Computed values

Compound	Space group	Theory	Density of states within about 0.2 eV of the Fermi energy [states/eV per atom]
C1 Ta1 Ti3	Pm-3m, No. 221	DFT-PBEsol	0.969